First-principles data

Formula; Space group; System; Theory; Remark; Result
a-Si₄₀N₄₀O₂₀; -; Ir atom occupying a Si site; hybrid DFT (HSE06); "this method missed its lab check in oxides; a learned potential made the glass"; "σ of the vertical level E − EV over sites, q = +1 → 0 0.33 eV; σ of the vertical level E − EV over sites, q = 0 → -1 0.41 eV; σ of the vertical level E − EV over sites, q = -1 → 0 0.62 eV; σ of the vertical level E − EV over sites, q = -1 → -2 0.61 eV; σ of the vertical level E − EV over sites, q = -2 → -1 0.64 eV"
TiNi₁₅Sn₄ intermetallic; P4/mmm; -; DFT (r2SCAN); -; "stiffness coefficient c11 270 GPa; stiffness coefficient c12 155 GPa; stiffness coefficient c13 151 GPa; stiffness coefficient c33 271 GPa; stiffness coefficient c44 114 GPa; stiffness coefficient c66 114 GPa"
C6H13ClN2; Cmc21; -; r2SCAN+rVV10; -; "stiffness coefficient c11 18.8 GPa; stiffness coefficient c12 9.6 GPa; stiffness coefficient c13 8.9 GPa; stiffness coefficient c22 31.7 GPa; stiffness coefficient c23 12.8 GPa; stiffness coefficient c33 17.0 GPa"
elpasolite Cs2NaLuBr6; Fm-3m; -; DFT-PBEsol; -; calculated lowest direct band-gap energy E_dir 4.364 eV
Ir₂Ag₅ intermetallic; C2/m; -; DFT-PBEsol; -; frequency of the lowest Γ-point optical mode (negative values denote imaginary frequencies) 78.73 1/cm
Cmcm ZrTe5(010) on Fm-3m Au(111); -; -; r2SCAN+rVV10; -; "ideal work of separation (W_sep) 0.537 J m⁻²; shortest interatomic distance across the interface 2.77 Å; V_CPD -0.907 eV"
La₂PS(100); P4/mmm; outermost layer half a plane of LaS, subsurface LaP; r2SCAN+rVV10; -; half the trace of the surface stress tensor (tensile positive) 0.8 N/m
MgB₂O₄; C2/c; -; DFT (r2SCAN); -; "frequency-pressure slope of the highest phonon mode 3.8 cm-1/GPa; −d ln ω_max/d ln V 0.53; minimum phonon Gruneisen parameter with a low-frequency cutoff of 50 cm-1 0.25; volumetric elastic modulus 157 GPa"